{"formula": "sodium hexatitanate", "sg": "C2/m, monoclinic", "xc": "r²SCAN", "electron density of states mass [m_e]": 14, "effective density of conduction states at 300 K [per cm³]": 1.4e+21, "distance to the next conduction band [eV]": 0.00, "hole mass [m_e]": 11, "hole density of states mass [m_e]": 16, "effective density of valence states at 300 K [per cm³]": 1.7e+21}
{"formula": "AsSe2", "sg": "C2/m, monoclinic", "xc": "r2SCAN+rVV10", "hole density of states mass [m_e]": 1.9, "effective density of valence states at 300 K [per cm³]": 6.7e+19, "distance to the next valence band [eV]": 0.30}
{"formula": "KCr3Ir2S8 (30-2) surface", "sg": "C2/m, monoclinic", "xc": "r²SCAN", "remark": "perhaps lowered by a distortion", "surface energy [J/m²]": 0.72}
{"formula": "K2Ce2MnSe6", "sg": "C2/m, monoclinic", "xc": "r2SCAN+rVV10", "electron density of states mass [m_e]": 18, "effective density of conduction states at 300 K [per cm³]": 2e+21, "distance to the next conduction band of its spin [eV]": 0.00, "distance to the conduction bottom of the other spin [eV]": 0.11, "hole mass [m_e]": 12, "hole density of states mass [m_e]": 9.8}
{"formula": "Ca3Ni2Si7", "sg": "Cmmm, orthorhombic", "xc": "r²SCAN", "unscreened plasma energy of free electrons [eV]": 4.72, "least unscreened plasma energy over polarisations [eV]": 2.79, "lowest plasmon [eV]": 16.20, "plasmonic quality −ε1/ε2 at 633 nm": 0.18, "sunlight absorbed by an opaque piece [%]": 40, "daylight through a 10 nm film [%]": 28}
{"formula": "La6TiRu2N9", "sg": "Immm", "case": "(130) surface", "xc": "r²SCAN", "surface energy [J/m²]": 1.19}
{"formula": "Cu(NH3)2Br", "sg": "C2/c", "xc": "r2SCAN+rVV10", "shear modulus [GPa]": 5.7, "Young's modulus [GPa]": 15.4, "Poisson ratio": 0.34, "density [g/cm³]": 2.71, "hydrostatic bulk modulus [GPa]": 15.0, "universal anisotropy index": 2.8}
{"formula": "CuSe3Br", "sg": "Pmna, orthorhombic", "xc": "HSEsol", "elastic constant C33 [GPa]": 59.9, "elastic constant C44 [GPa]": 15.1, "elastic constant C66 [GPa]": 8.9}
{"formula": "Sr2CaTe3", "sg": "P-3m1, trigonal", "xc": "MACE-MPA-0 (machine-learned potential)", "volume [Å³ per atom]": 36.2}
{"formula": "Cs2Cd(SeO3)2", "sg": "R-3m, rhombohedral", "case": "holes", "xc": "r2SCAN with spin–orbit coupling", "remark": "The holes are so heavy that they may hop rather than move in bands, which the calculation assumes", "Seebeck coefficient at 600 K (doping 1e+18 per cm³) [μV/K]": 871, "Seebeck coefficient at 600 K (doping 1e+19 per cm³) [μV/K]": 673, "Seebeck coefficient at 600 K (doping 1e+20 per cm³) [μV/K]": 474, "Seebeck coefficient at 600 K (doping 1e+21 per cm³) [μV/K]": 274}
{"formula": "barium titanate (100) [Amm2] grown on rubidium fluoride (100) [Fm-3m]", "xc": "r2SCAN+rVV10", "work of separation [J/m²]": 1.72, "shortest distance across [Å]": 2.07}
{"formula": "cesium hexafluoroiodate(V)", "sg": "R-3, rhombohedral", "xc": "HSE06", "computed least direct gap [eV]": 5.29, "computed band gap with spin-orbit coupling [eV]": 4.84, "computed least direct gap with spin-orbit coupling [eV]": 4.84}